Computed values

formula, symmetry, theory, remark, result
CoSn, P213, DFT (r2SCAN), -, unit cell volume (8 atoms) 127.2 Å³; volume per atom 15.90 Å³
Na2PdC2, "P-3m1, No. 164", DFT-PBE, doubtful: the cell isn't fully relaxed, cell volume 93.51 Å³; number of formula units Z 1